Computed values

[r²SCAN] orthorhombic Sr3Pt4Ga4 in Immm, no. 71: volume = 22.2 Å³/atom
[HSEsol] pyrite-type platinum diantimonide in Pa-3, no. 205: calculated least direct gap = 0.36 eV; vs lab value: smallest direct gap 0.4 eV
[HSE06] orthorhombic Ba5PuN4H2 in Amm2, no. 38: calculated band gap = 2.07 eV
[OFR2] Zn3CdSSe2Te in P1, -0.8% uniaxial strain along [001]: calculated band gap = 1.16 eV